With r²SCAN, we obtain for LaSc2S3 (P-3m1) an interband ε2 (3 eV) of 1.6 and an interband ε2 (5 eV) of 5.9. Calculations on Ba2Ni3CuSi2 (P3m1) with r²SCAN yield an interband ε2 (3 eV) of 6.7 and an interband ε2 (5 eV) of 5.0. Calculations on orthorhombic BiGaSr (No. 62) with r2SCAN+rVV10 yield an interband ε2 (3 eV) of 12 and an interband ε2 (5 eV) of 6.3. Calculations on orthorhombic Cu₅Ni (No. 38) with r²SCAN yield an interband ε2 (3 eV) of 9.0 and an interband ε2 (5 eV) of 5.7. Calculations on hexagonal InPd₅Sc₃ (No. 193) with r²SCAN yield an interband ε2 (0.5 eV) of 136, an interband ε2 (0.75 eV) of 53, an interband ε2 (1 eV) of 33, an interband ε2 (1.25 eV) of 20, an interband ε2 (1.5 eV) of 15 and an interband ε2 (2 eV) of 13. Calculations on orthorhombic BiTl₂Cs (No. 59) with r2SCAN+rVV10 yield an interband ε2 (0.5 eV) of 11, an interband ε2 (0.75 eV) of 6.6, an interband ε2 (1 eV) of 18, an interband ε2 (1.25 eV) of 21, an interband ε2 (1.5 eV) of 22 and an interband ε2 (2 eV) of 16. With r²SCAN, we obtain for monoclinic Ta₆CaC₃S₆ (No. 12) an interband ε2 (3 eV) of 9.6 and an interband ε2 (5 eV) of 10. Calculations on hexagonal TiThSi₃ (No. 194) with r²SCAN yield an interband ε2 (3 eV) of 17 and an interband ε2 (5 eV) of 14. With r²SCAN, we obtain for orthorhombic Au₃Ag₂Ge (No. 65) an interband ε2 (0.5 eV) of 62, an interband ε2 (0.75 eV) of 53, an interband ε2 (1 eV) of 37, an interband ε2 (1.25 eV) of 29, an interband ε2 (1.5 eV) of 23 and an interband ε2 (2 eV) of 14. With r²SCAN, we obtain for orthorhombic CoGe₂ (No. 58) an interband ε2 (0.5 eV) of 11, an interband ε2 (0.75 eV) of 10, an interband ε2 (1 eV) of 13, an interband ε2 (1.25 eV) of 18, an interband ε2 (1.5 eV) of 22 and an interband ε2 (2 eV) of 19. With r²SCAN, we obtain for tetragonal ZnRh₃Ca₂As₄ (No. 115) an interband ε2 (3 eV) of 6.9 and an interband ε2 (5 eV) of 8.0. With r²SCAN, we obtain for monoclinic InNi₂Ge (No. 11) an interband ε2 (3 eV) of 13 and an interband ε2 (5 eV) of 8.6.